First-principles data

compound; space group; method; remark; magnetic moment per formula unit [μB]
HfTiRu2; Fm-3m; r²SCAN; -; 0.00
rhombohedral AlMnO3; R-3; r2SCAN+rVV10; not the ground state; 4.0